compound  symmetry  theory  result
In2Sc2N3  #166  r2SCAN  volume of the conventional unit cell (hexagonal axes) 622.4 Å³; number of formula units Z 6
LiCa6Ni3O12  C2  r2SCAN  volume of the unit cell (Z = 2) 502.9 Å³; volume per atom 11.43 Å³
rock-salt LaP  Fm-3m  r2SCAN+D3(BJ)  volume of the unit cell (8 atoms) 220.0 Å³
Ga2Hg3CdCu2Se8  #5  PBEsol  unit cell volume 798.9 Å³; number of atoms in the cell 32
FePbSr2O6  #87  r2SCAN+U  volume of the unit cell 262.4 Å³; number of formula units Z 2
MoBC  #187  LDA  cell volume 24.69 Å³; number of atoms in the cell 3
CeLaH6  #166  PBE  unit cell volume (hexagonal axes, Z = 3) 249.8 Å³
InSmS3  #26  r2SCAN  cell volume (10 atoms) 233.5 Å³
Pd8SbP2  #12  PBEsol  cell volume V 330.4 Å³; number of formula units Z 2
MnNa4OF4  #160  r2SCAN  unit cell volume (hexagonal axes, 60 atoms) 741.6 Å³
In3Se4  #166  r2SCAN+rVV10  conventional cell volume (hexagonal axes, Z = 3) 530.2 Å³
Sc3GaN4  #215  PBE  volume of the unit cell 111.6 Å³; number of formula units Z 1